Calculated properties

We ran HSE06@PBE on an isolated sheet of CdHgBr4 (+0.8% in-plane uniaxial strain perpendicular to the shortest lattice vector) and found that its theoretical smallest direct gap is 3.237 eV.
We ran r²SCAN+rVV10 on La3Br2 (P-3m1) and found that its volume is 35.1 Å³/atom.
When TiNbC2 (P4/mmm) (1 + 1 superlattice) is calculated with PBEsol, the resistivity times mean free path, ρλ (along c) is 9.472 10⁻¹⁶ Ω m².
We ran RPBE on α-copper indium selenide and found that its theoretical gap between filled and empty levels is 0.000 eV.